DFT results

Ta3Re on amorphous ZrO2 | r2SCAN (remark: a learned potential made the glass) | Φm,vac (separated metal slab): 4.02 eV | work of separation W_sep without relaxation: 3.71 J/m^2
crystalline Sc3Zr–a-ZrO2 interface, with 4.5 O/nm² at the interface | r2SCAN (remark: a learned potential made the glass) | Φm,vac (separated metal slab): 3.330 eV | work of separation W_sep without relaxation: 4.370 J/m^2